Simulation summary

According to DFT (r2SCAN), Rb2TlPdCl5 (space group Cmmm) has a crystal density of 3.98 g/cm^3, an E_compound − E_competing phases of 28 meV per atom and a cohesive energy E_c of 3.08 eV atom⁻¹.
According to DFT (r2SCAN), W3NiP2 (space group P21/m) has a crystal density of 13.91 g/cm^3, an E_compound − E_competing phases of 219 meV per atom, a cohesive energy E_c of 6.01 eV atom⁻¹ and a Fermi-level density of states of 0.58 per eV per atom.
According to r2SCAN+rVV10, SnMg2Sb2 (space group P-3m1) has a crystal density of 4.86 g/cm^3 and a cohesive energy E_c of 2.82 eV atom⁻¹.
At the r2SCAN+rVV10 level, Nb4SiTe4 (space group Ibam) shows a crystal density of 6.36 g/cm^3, an E_compound − E_competing phases of -97 meV per atom, a cohesive energy E_c of 5.37 eV atom⁻¹ and a Fermi-level density of states of 0.12 per eV per atom.
At the DFT (r2SCAN) level, PtNi2SrO6 (space group C2) shows a crystal density of 6.30 g/cm^3, an E_compound − E_competing phases of 2 meV per atom and a cohesive energy E_c of 4.80 eV atom⁻¹.
According to r2SCAN+U+rVV10, MnNaF4 (space group C2/c) has a crystal density of 3.54 g/cm^3 and an E_compound − E_competing phases of 28 meV per atom.
At the r2SCAN+rVV10 level, K2BiF5 (potassium pentafluorobismuthate(III)) (space group Pnma) shows a crystal density of 4.88 g/cm^3, an E_compound − E_competing phases of -8 meV per atom and a cohesive energy E_c of 3.99 eV atom⁻¹.
According to r2SCAN+rVV10, WCd2S4Br2 (space group Cm) has a crystal density of 5.14 g/cm^3, an E_compound − E_competing phases of 194 meV per atom and a cohesive energy E_c of 3.56 eV atom⁻¹.
At the DFT (PBEsol) level, MoTaNb (space group I4mm) shows a crystal density of 12.24 g/cm^3, a mean nearest-neighbor separation of 2.754 angstrom, a unit-cell edge length a of 3.208 angstrom, a c of 9.748 angstrom and a mean Ta-site bond distance (CN = 8) of 2.811 angstrom.
At the DFT (r2SCAN) level, Rb2MoO4 (rubidium molybdate) (space group P-42_1c) shows a crystal density of 2.98 g/cm^3, an E_compound − E_competing phases of 64 meV per atom and a cohesive energy E_c of 4.85 eV atom⁻¹. When Rb2MoO4 (C2/m) is measured, the density is 3.85 g/cm³.
At the DFT (r2SCAN) level, VMnMgO4 (space group Imma) shows a crystal density of 4.28 g/cm^3, an E_compound − E_competing phases of -3 meV per atom and a cohesive energy E_c of 5.57 eV atom⁻¹.
According to DFT (r2SCAN), Mn3AuN (space group Pm-3m) has a crystal density of 9.63 g/cm^3, a cohesive energy E_c of 4.08 eV atom⁻¹ and a Fermi-level density of states of 0.268 per eV per atom.